First-principles data

Q: What does PBEsol give for PdRh3 (Pm-3m)?
A: The mean density of states in a window of roughly ±0.4 eV centred on E_F is 1.659 states/eV per atom, the G_VRH is 129.0 GPa, the Young's modulus (Voigt–Reuss–Hill average) is 334.2 GPa, the highest Γ-point phonon frequency of the simulation cell is 238.5 cm⁻¹, the enthalpy of mixing ΔH_mix with respect to pure Fm3̄m palladium and Fm3̄m rhodium is 95.61 meV/atom and the Poisson's ratio (Voigt–Reuss–Hill average) is 0.295.

Q: What does LDA give for Cl substituting for N (next to 6 Ti) in HfTi2N3 (P-3m1) (1 in 12)?
A: The mean density of states in a window of roughly ±0.4 eV centred on E_F is 0.400 states/eV per atom.

Task: estimate the PBE+D3 result for face-centered cubic La.
Answer: mean density of states in a window of roughly ±0.4 eV centred on E_F 1.614 states/eV per atom

Task: estimate the PBEsol result for the point defect V_Ga⁰ (next to 1 C and 3 O) in Ga₂CO (P3m1, No. 156) (36-atom supercell).
Answer: mean density of states in a window of roughly ±0.4 eV centred on E_F 0.154 states/eV per atom

Task: estimate the WC result for diamond-cubic Ge.
Answer: mean density of states in a window of roughly ±0.4 eV centred on E_F 0.035 states/eV per atom

Q: What does vdW-DF-cx give for the point defect Hᵢ⁰ in Cu₆GaSn (P6̄m2, No. 187) (24-atom supercell)?
A: The mean density of states in a window of roughly ±0.4 eV centred on E_F is 0.278 states/eV per atom.

Q: What does LDA give for HfPdPb (Cmcm) (at 10 GPa) (remark: doubtful: the average over energy may be far from the value at the Fermi level itself, and can even change the other way)?
A: The mean density of states in a window of roughly ±0.4 eV centred on E_F is 0.554 states/eV per atom.

Task: estimate the r2SCAN result for TiNb₃C₄ (Pm3̄m, No. 221).
Answer: mean density of states in a window of roughly ±0.4 eV centred on E_F 0.317 states/eV per atom

Q: What does WC give for ZrNbC₂ (P4/mmm, No. 123)?
A: The mean density of states in a window of roughly ±0.4 eV centred on E_F is 0.303 states/eV per atom.

Task: estimate the LDA result for In₄SbN₃ (P4̄3m, No. 215) (remark: doubtful).
Answer: mean density of states in a window of roughly ±0.4 eV centred on E_F 0.255 states/eV per atom

Task: estimate the PBE result for rock salt HgTe (Fm3̄m, No. 225).
Answer: mean density of states in a window of roughly ±0.4 eV centred on E_F 0.504 states/eV per atom

Q: What does r2SCAN give for kotulskite (PdTe)?
A: The mean density of states in a window of roughly ±0.4 eV centred on E_F is 0.481 states/eV per atom.

Q: What does LDA (VWN) give for Rh₃Co₂Ni (R32, No. 155)?
A: The mean density of states in a window of roughly ±0.4 eV centred on E_F is 1.392 states/eV per atom, the spin polarization near the Fermi level is -8.49 % and the largest on-site spin moment is 1.786 μ_B.

Task: estimate the PBEsol result for HfNbC₂ (P4/mmm, No. 123) (1/1 SL).
Answer: mean density of states in a window of roughly ±0.4 eV centred on E_F 0.292 states/eV per atom, G_VRH 212.3 GPa, Young's modulus (Voigt–Reuss–Hill average) 510.1 GPa, direction-averaged Drude plasma frequency 6.089 eV, ħω_p,ab 5.887 eV and Drude plasma energy ħω_p along the c axis 6.474 eV

Q: What does PBEsol give for AgAu (P4/mmm, No. 123)?
A: The mean density of states in a window of roughly ±0.4 eV centred on E_F is 0.262 states/eV per atom, the G_VRH is 35.02 GPa, the Young's modulus (Voigt–Reuss–Hill average) is 97.35 GPa, the highest Γ-point phonon frequency of the simulation cell is 169.4 cm⁻¹, the enthalpy of mixing ΔH_mix with respect to pure Fm3̄m gold and Fm3̄m silver is -62.97 meV/atom and the Poisson's ratio (Voigt–Reuss–Hill average) is 0.390.

Task: estimate the PBE result for Li (Im3̄m, No. 229) (relaxed from bcc).
Answer: mean density of states in a window of roughly ±0.4 eV centred on E_F 0.481 states/eV per atom

Q: What does r2SCAN give for the point defect Cu_Pd in fcc Pd (12.5% Cu-doped)?
A: The mean density of states in a window of roughly ±0.4 eV centred on E_F is 1.233 states/eV per atom.

Task: estimate the RPBE result for fcc Ir.
Answer: mean density of states in a window of roughly ±0.4 eV centred on E_F 0.970 states/eV per atom

Q: What does PBE give for a neutral Na vacancy (12-fold site) in InNa3O2 (Pmmm) (24-atom cell)?
A: The mean density of states in a window of roughly ±0.4 eV centred on E_F is 0.294 states/eV per atom.

Q: What does LAK give for Ti2VB6 (R-3m)?
A: The mean density of states in a window of roughly ±0.4 eV centred on E_F is 0.258 states/eV per atom.

Task: estimate the r2SCAN+D4 result for Li₃Ag (Pm3̄m, No. 221).
Answer: mean density of states in a window of roughly ±0.4 eV centred on E_F 0.365 states/eV per atom

Task: estimate the AM05 result for α-WSi₂ (+2% biaxial strain in the (001) plane).
Answer: mean density of states in a window of roughly ±0.4 eV centred on E_F 0.124 states/eV per atom

Q: What does r2SCAN+rVV10 give for Zr₂CN (P4/mmm, No. 123)?
A: The mean density of states in a window of roughly ±0.4 eV centred on E_F is 0.236 states/eV per atom.

Q: What does GFN1-xTB (tight binding) give for the point defect V_S⁰ (site 7 of 7) in NbW₃S₇Se (P3m1, No. 156) (36-atom supercell) (remark: doubtful: the average over energy may be far from the value at the Fermi level itself, and can even change the other way)?
A: The mean density of states in a window of roughly ±0.4 eV centred on E_F is 0.282 states/eV per atom.

Q: What does LDA give for cubic ScN?
A: The mean density of states in a window of roughly ±0.4 eV centred on E_F is 0.042 states/eV per atom.

Q: What does PBE give for SrPd2As2 (Fmmm)?
A: The mean density of states in a window of roughly ±0.4 eV centred on E_F is 0.417 states/eV per atom.

Task: estimate the AM05 result for Ba₂TaSnO₆ (P4/mmm, No. 123).
Answer: mean density of states in a window of roughly ±0.4 eV centred on E_F 0.148 states/eV per atom

Q: What does PBEsol give for MgSc (R3̄m, No. 166)?
A: The mean density of states in a window of roughly ±0.4 eV centred on E_F is 1.114 states/eV per atom, the G_VRH is 28.86 GPa, the Young's modulus (Voigt–Reuss–Hill average) is 73.12 GPa, the C11 is 110.4 GPa, the C12 is 30.86 GPa and the C13 is 15.44 GPa.

Task: estimate the LDA result for Ti₂TaNbC₄ (Cm, No. 8).
Answer: mean density of states in a window of roughly ±0.4 eV centred on E_F 0.308 states/eV per atom

Task: estimate the AM05 result for Zr3CN2 (P-3m1).
Answer: mean density of states in a window of roughly ±0.4 eV centred on E_F 0.290 states/eV per atom

Q: What does LDA give for violarite (FeNi₂S₄)?
A: The mean density of states in a window of roughly ±0.4 eV centred on E_F is 0.544 states/eV per atom.

Q: What does LDA give for the point defect P_Ge in Si₄Ge₃C (P4̄3m, No. 215) (on 1 of 12 sublattice sites)?
A: The mean density of states in a window of roughly ±0.4 eV centred on E_F is 0.128 states/eV per atom.